| formula | symmetry | case | theory | remark | activation barrier E<sub>a</sub> for dissociating gaseous NH<sub>3</sub> on the surface, calculated with the RPBE functional [eV] | activation barrier E<sub>a</sub> for NH<sub>3</sub>(ads) dissociation calculated with the RPBE functional [eV] | RPBE transition-state energy for NH<sub>3</sub> dissociation [eV] | E<sub>ads</sub>(dissociated NH<sub>3</sub>, adjacent fragments, RPBE) [eV] |
|---|---|---|---|---|---|---|---|---|
| Sc<sub>4</sub>AsTe<sub>3</sub> | #65 | (201) facet | RPBE | on (201), N next to Sc, H to As and Sc | 0.82 | 1.49 | 0.823 | 0.79 |